First-principles data

crystal; symmetry; theory; result
Zr4PdZn; P4/mmm; DFT-r2SCAN; "unit-cell volume 120.9 Å³; number of atoms in the cell 6"
YCo3Ni2; P6/mmm; DFT-r2SCAN; "conventional cell volume (Z = 1) 81.84 Å³; volume per atom 13.64 Å³"
cesium thallium trichloride; Fm-3m; PET-OMAD-S (machine-learned potential); "cell volume 1343 Å³; number of formula units Z 8"
MgIr2Ge; Fm-3m; DFT-r2SCAN; "cell volume 225.6 Å³; number of formula units Z 4; volume per atom 14.10 Å³"